Simulation summary

Formula  Symmetry  Theory  Remark  Result
sodium hexafluorozirconate  P4₂/mnm, no. 136  DFT-PBE  -  volume of the unit cell (Z = 2) 279.5 Å³
TaHf₁₅C₈N₈  P1, no. 1  DFT-r2SCAN  -  volume of the unit cell 383.4 Å³; number of atoms in the cell 32
PtHf₃  Pm3̄n, no. 223  DFT-PBEsol  -  volume of the unit cell (Z = 2) 151.2 Å³
Ru₃Ta₂Ge  P4/mmm, no. 123  DFT-r2SCAN  -  volume of the unit cell (Z = 1) 89.88 Å³
In₃Rh₂Hf₃  P6̄2m, no. 189  DFT-r2SCAN  -  volume of the unit cell 156.7 Å³; number of atoms in the cell 8
Ga₂La₄N  I4/mmm, no. 139  vdW-DF2  doubtful: it relaxed to a cell whose proportions differ from the given one's by over 8%  volume of the unit cell (Z = 2) 423.6 Å³; volume per atom 30.26 Å³
Al₅Ti₄Pt  P4/m, no. 83  SevenNet-l3i5 (machine-learned potential)  doubtful: it relaxed to a cell whose proportions differ from the given one's by over 8%  volume of the unit cell 158.2 Å³; number of formula units Z 1; volume per atom 15.82 Å³
AlGaSe₃  R32, no. 155  DFT-PBE  -  volume of the unit cell (hexagonal axes) 651.7 Å³; number of formula units Z 6
ZnCdSeTe  P3m1, no. 156  PET-OMat-S (machine-learned potential)  -  volume of the unit cell 119.3 Å³; number of formula units Z 1
SnMnBaP₂  Cmcm, no. 63  DFT-r2SCAN  -  volume of the unit cell 507.0 Å³; number of formula units Z 4
PtTaSi  Pnma, no. 62  r2SCAN+D3(BJ)-ATM+SOC  -  volume of the unit cell 179.2 Å³; number of atoms in the cell 12
HgCuNaSiS₄  I4̄, no. 82  DFT-HSE06  -  volume of the unit cell (Z = 2) 347.7 Å³; volume per atom 21.73 Å³